Task: estimate the r²SCAN result for Sc8As3PSe4 in R-3m.
Answer: calculated energy gap 0.00 eV

Q: What does PBEsol+DMFT at 600 K with a fixed double counting give for filled skutterudite SrFe4Sb12?
A: The DMFT magnetic-ion character of the band-edge states (lesser of the two edge values, 0 if there is no gap or a broad band defines it) is 0.00 %.

Q: What does r²SCAN+rVV10 give for Sb2Se in C2/m?
A: The optical dielectric constant (real part, 633 nm) is -3.0 and the optical dielectric constant (imaginary part, 633 nm) is 17.

Task: estimate the r²SCAN result for tetragonal Mg2PdPt6 in #136.
Answer: interband ε2 at 3 eV 14 and interband ε2 at 5 eV 4.8

Q: What does HSE06 give for P on Se's site in GeAsSe in Pnna?
A: The donor level (+1/0) above Ev is 0.86 eV, the donor level (+1/0) below Ec is 1.44 eV, the acceptor level (0/−1) above Ev is 1.17 eV and the acceptor level (0/−1) below Ec is 1.13 eV.

Q: What does r²SCAN give for cubic MnSc2Se4 in #227 (remark: without LO-TO splitting)?
A: The highest-frequency Γ mode without LO–TO splitting is 299 1/cm.

Q: What does r²SCAN+rVV10 give for tetragonal PbTiO3(100)/cubic CaS(100)?
A: The work of separation W_sep is 1.74 J m⁻², the shortest interatomic distance across the interface is 2.43 Å and the interfacial dipole is -0.280 eV.

Q: What does BLYP give for Mg6CdZnTe8 in P4/mmm?
A: The calculated energy gap is 0.00 eV.

Q: What does r²SCAN give for orthorhombic Mg2ZnGa2 in #38?
A: The bulk modulus B is 59 GPa.

Task: estimate the Boltzmann equation in r²SCAN+rVV10 result for rhombohedral CdGa4Sb4S in #160.
Answer: wave-like tunneling fraction of the lattice thermal conductivity at room temperature from the Boltzmann transport equation with r2SCAN 0.68 %, ratio of maximum to minimum directional lattice thermal conductivity at room temperature from the Boltzmann transport equation with the r2SCAN functional 1.52, smallest eigenvalue of the κL tensor at room temperature (r2SCAN-BTE) 9.44 W m⁻¹ K⁻¹, ⟨Γ/ω⟩ (phonon BTE, r2SCAN, 300 K) 0.85 % and isotropically averaged lattice contribution to the thermal conductivity at room temperature (vdW-corrected r2SCAN) 12.7 W m⁻¹ K⁻¹

Task: estimate the HSE06 result for monoclinic scandium pyrosilicate in #14.
Answer: calculated smallest direct gap 6.84 eV

Task: estimate the r²SCAN+rVV10 result for Y7Cu3Te12 in P1.
Answer: formation energy from the elements -1.34 eV atom⁻¹

Q: What does PBEsol give for hexagonal SnCuP in #189?
A: The volume per atom is 17.3 Å³/atom.

Q: What does r²SCAN with HSE06 band edges give for a native strontium interstitial in orthorhombic strontium titanium trioxide in #74 (remark: By its imaginary polar vibration the perfect crystal would distort at 0 K, and these numbers are for the undistorted form)?
A: The double donor level (+2/+1) above Ev is 3.38 eV, the double donor level (+2/+1) below Ec is 0.00 eV, the donor level (+1/0) above Ev is 3.38 eV and the donor level (+1/0) below Ec is 0.00 eV.

Task: estimate the r²SCAN result for NaRhBr6 in R-3.
Answer: lowest optical-branch frequency at the BZ center (negative for an imaginary mode) 53.06 1/cm

Task: estimate the r²SCAN result for monoclinic GaAlBiSb in #9 (+4.5% shear deformation between [001] and [010]).
Answer: average nearest-neighbor distance 2.677 Å, shortest bond length from Bi to its first coordination sphere 2.719 Å and maximum first-shell Bi–neighbour separation r_max 2.772 Å

Task: estimate the r²SCAN result for rhombohedral rubidium beryllium borate fluoride in #167.
Answer: frequency ω of the strongest infrared-active mode 1306 1/cm, band strength A of the most intense IR absorption 2035 km/mol, sum of infrared (IR) band intensities 5538 km/mol and largest ωLO among the polar modes 1398 1/cm

Q: What does r²SCAN with spin–orbit coupling give for holes in the valence band of monoclinic Cu3PSe3S in #8 (remark: The undoped crystal's own electrons and holes change the coefficient by 10 μV/K or more up to 10¹⁹ per cm³ at 600 K and up to 10²⁰ at 900 K, and the second set's often at heavier doping and lower temperature too. Those values, of which some even have their sign reversed, hang on the gap, and on giving electrons and holes the same relaxation time. r2SCAN usually makes a gap too narrow. HSE06 gives these bands a gap of 1.10 eV)?
A: The thermoelectric power (TEP) at room temperature with doping of 1e+18 per cubic centimetre is 516 μV/K, the thermoelectric power (TEP) at room temperature with doping of 1e+19 per cubic centimetre is 326 μV/K, the thermoelectric power (TEP) at room temperature with doping of 1e+20 per cubic centimetre is 171 μV/K and the thermoelectric power (TEP) at room temperature with doping of 1e+21 per cubic centimetre is 78 μV/K.

Task: estimate the r²SCAN result for Ni2Pd4As3 in Amm2.
Answer: rigidity modulus 22.2 GPa, elastic modulus 63.7 GPa, lateral contraction ratio ν 0.43, mass density 9.82 g/cm3, bulk modulus of elasticity 155 GPa and Ranganathan–Ostoja-Starzewski anisotropy index 2.1

Q: What does r²SCAN+rVV10 give for melt-quenched amorphous Sn0.51In0.41W0.08O1.88 (remark: a learned potential made the glass)?
A: The amorphous limit of thermal conductivity (Cahill–Pohl) at room temperature is 0.88 W m⁻¹ K⁻¹, the Cahill–Pohl κ_min in the high-temperature limit is 0.97 W m⁻¹ K⁻¹, the longitudinal wave velocity is 4.78 km s⁻¹ and the transverse sound velocity is 2.45 km s⁻¹.

Task: estimate the r²SCAN+rVV10 with HSE06 band edges result for hexagonal MoS2(0001) on a cubic Rb2O(111) substrate.
Answer: valence-band offset (MoS2 minus Rb2O) -0.413 eV and conduction-band offset (MoS2 minus Rb2O) -1.71 eV

Q: What does r²SCAN give for orthorhombic Y2Zn2Al in #71?
A: The shortest Zn–Zn bond length is 2.53 Å, the Zn–Al nearest-neighbor distance is 2.60 Å and the Y–Zn nearest-neighbor distance is 3.08 Å.

Q: What does r²SCAN with HSE06 band edges give for sulfur on the oxygen site in orthorhombic magnesium selenate in #62 (Wyck. 4c, x/a = 0.12, y/b = 0.25, z/c = 0.79) (remark: further charges may be stable)?
A: The ZPL energy for electron capture by the +1 charge state is 3.58 eV, the relaxation energy E_rel (electron capture, initial charge +1) is 1.41 eV, the average phonon energy for electron capture in charge state +1 is 56 meV, the lower bound on the HR factor for electron capture at charge +1 is 25.0, the classical electron capture barrier ΔEb (initial charge +1) is 0.83 eV and the luminescence band maximum for radiative capture of an electron by the defect with charge +1 is 2.17 eV.

Task: estimate the r²SCAN result for the (010) orthorhombic LiNdTi2O6 surface in #26 (outermost layer 2 O, subsurface O and Li).
Answer: displacement of surface oxygen atoms away from the middle of the slab -0.21 Å

Task: estimate the PET-OMat-S (machine-learned potential) result for hexagonal Pd6InSb in #187.
Answer: volume per atom 16.5 Å³/atom

Q: What does r²SCAN give for Ba2Ir3O10 in C2/m?
A: The mean Ba Bader volume is 21.8 Å3, the mean Ir Bader volume is 11.1 Å3 and the mean O Bader volume is 11.9 Å3.

Q: What does PBEsol give for tetragonal ordered BeZn0.5Hg0.5S2 in #111?
A: The volume per atom is 17.8 Å³/atom.

Q: What does r²SCAN give for orthorhombic CaZn5Al2 in #71?
A: The interband ε2 at 0.5 eV is 55, the interband ε2 at 0.75 eV is 47, the interband ε2 at 1 eV is 46, the interband ε2 at 1.25 eV is 32, the interband ε2 at 1.5 eV is 26 and the interband ε2 at 2 eV is 23.

Task: estimate the r²SCAN result for trigonal ordered K1.5Li0.5CrO4 in #164.
Answer: conduction-band effective mass 9.00 m0

Q: What does r²SCAN give for hexagonal Co3Ni in #194?
A: The resistivity–mean free path product along the worst axis is 11.0 ×10⁻¹⁶ Ω m² and the spin polarisation of the current is 77 %.

Q: What does PBEsol give for orthorhombic Sc3Pt2Al in #71 (-2% (001) biaxial strain)?
A: The lowest optical-branch frequency at the BZ center (negative for an imaginary mode) is 61.34 1/cm.

Q: What does r²SCAN give for tetragonal Ba2NiPt4Ge3 in #115?
A: The electric field gradient Vzz at Ba is 1.73 ×10²¹ V/m², the EFG asymmetry (Ba) is 0.16, the magnitude of the Ba quadrupole coupling constant is 9.85 MHz, the maximum barium nuclear quadrupole resonance (NQR) frequency is 4.95 MHz and the electric field gradient Vzz at Ni is -1.16 ×10²¹ V/m².